Calculated properties

LAK predicts that AlB3N3Sb in R3m (using the AlB3N3As cell parameters) has a density of states within about 0.2 eV of the Fermi level of 0.128 states/eV per atom. r2SCAN+SOC gives Ca8Mg2Rh (001) in C2/m (film 20.1 angstroms in thickness) a density of states within about 0.2 eV of the Fermi level of 0.901 states/eV per atom.